Simulation summary

SrCo2B2 in I4/mmm
functional: r²SCAN
quadrupole coupling size (Co): 21.3 MHz
highest NQR line (Co): 4.56 MHz
field gradient Vzz (B): 1.13 ×10²¹ V/m²
field gradient's asymmetry (B): 0.00
quadrupole coupling size (B): 1.11 MHz
highest NQR line (B): 0.556 MHz

Ge2SeTe in R3m, +3% uniaxial strain along [1-100]
functional: rVV10
lowest optical phonon at the zone centre (negative if imaginary): 42.77 cm⁻¹

AgCoSe2 in #160
functional: r²SCAN
nearest neighbours (Co–Se): 2.38 Å
nearest neighbours (Ag–Se): 2.54 Å

YMgGa in #194
functional: r²SCAN
states at the Fermi level per eV per atom of its element (Y 4d): 0.30
states at the Fermi level per eV per atom of its element (Ga 4s): 0.004
states at the Fermi level per eV per atom of its element (Ga 4p): 0.12

RbTl2CuBr5 in #108
functional: r2SCAN+U+rVV10
sizes of spin moments (with spin-orbit coupling, Cu): 0.31 μB

Ba2MgZrS5 in #36, absolute temperature 300 K
functional: r2SCAN+rVV10
median speed (heat carriers along the worst direction): 1.8 km/s
median lifetime (heat carriers along the worst direction): 18 ps

YPt2Ag in P4/mmm
functional: r²SCAN
electrons per atom (filled shells, Y 4d): 2.1
band centre from the Fermi level (filled shells, Y 4d): -3.87 eV
electrons per atom (filled shells, Pt 5d): 9.1
band centre from the Fermi level (filled shells, Pt 5d): -3.48 eV
electrons per atom (filled shells, Ag 4d): 9.7
band centre from the Fermi level (filled shells, Ag 4d): -5.51 eV

NaAlSn4Ge in #1, temperature: 900, bands: hse06, carriers: holes, doping: 19
functional: phonons at Γ and the response to a field (r2SCAN+rVV10)
static permittivity, as AMSET was given it: 18.7
polar phonon's effective energy: 13 meV

ilmenite-type ZnTiO3 in R-3, Al on Ti's site
functional: r2SCAN with HSE06 band edges
zero phonon line (electron capture at charge 0): 3.93 eV
relaxation energy (electron capture at charge 0): 1.03 eV
mean phonon energy (electron capture at charge 0): 56 meV
lower bound on the Huang Rhys factor (electron capture at charge 0): 18.5
classical barrier to nonradiative capture (electron capture at charge 0): 2.04 eV
emission peak if radiative (electron capture at charge 0): 2.90 eV

RbLaW2O8 in #12, Rb-on-La antisite defect (Rb_La)
functional: r2SCAN with HSE06 band edges
remark: further charges may be stable
unpaired electrons (charge 0): 0.00
unpaired electrons (charge -1): 1
unpaired electrons (charge -2): 0.00

SnAs2S6(0001) slab in #146
functional: r2SCAN+rVV10
surface energy: 0.1 J/m2

La2PtCuAu in #11
functional: r²SCAN
volume: 24 Å³/atom

RbMgInF6 in #74
functional: r²SCAN
electron mass (along b): 0.59 m_e
electron mass (along a): 0.67 m_e
electron mass (along c): 0.70 m_e

CuF3 in R-3c
functional: r²SCAN
largest spin moment within a sphere: 1.13 μB
mean spin splitting in the top 1 eV of filled states: 0.020 eV
mean spin splitting in the bottom 1 eV of empty states: 0.009 eV
best other order less best altermagnet: 45 meV per magnetic atom

PtAg3 in Pm-3m
functional: r²SCAN
nearest neighbours (Pt–Ag): 2.86 Å

CoIr in R-3m
functional: r²SCAN
plasma frequency: 6.24 eV
rms Fermi velocity: 4.30 ×10⁵ m/s
resistivity times mean free path: 6.38 ×10⁻¹⁶ Ω m²
lowest plasma frequency: 3.59 eV
highest plasma frequency: 7.21 eV
resistivity times mean free path along best axis: 4.95 ×10⁻¹⁶ Ω m²

Sr2SnS4 in Ama2, Sn and Sr on each other's sites, charge: 0
functional: r2SCAN+rVV10
energy to exchange two nearby atoms: 2.30 eV

Hf2NbIn in #123
functional: r²SCAN
bulk modulus: 115 GPa

NdScO3 in Pnma, holes
functional: HSE06
highest power factor over relaxation time (300 K): 19 ×10¹⁰ W/(m K² s)
highest power factor over relaxation time (600 K): 33 ×10¹⁰ W/(m K² s)
highest power factor over relaxation time (900 K): 35 ×10¹⁰ W/(m K² s)

Mg4TiN4 in #2
functional: r²SCAN
static permittivity: 12

TlMgPO4·6H2O in Pmn21
functional: r2SCAN shifted to the HSE06 gap + spin-orbit coupling
refractive index at 589 nm (along a): 1.62
refractive index at 589 nm (along b): 1.62
refractive index at 589 nm (along c): 1.63

Mg2TaNb3N6 in #12
functional: r²SCAN
colour CIELAB (L*): 79
colour CIELAB (a*): -1
colour CIELAB (b*): 3
colour CIELAB (C*): 3

PdCr2Te4 in I41/amd, neutral Pd-on-Te antisite, 28-atom cell
functional: r²SCAN
mean outward shift of the defect site's first shell of neighbours: -0.021 Å
largest shift of a host atom: 0.110 Å

NiAsSe in #198
functional: r²SCAN
states at the Fermi level per eV per atom of its element (Ni 3d): 0.78
states at the Fermi level per eV per atom of its element (As 4s): 0.084
states at the Fermi level per eV per atom of its element (As 4p): 0.25
states at the Fermi level per eV per atom of its element (Se 4p): 0.39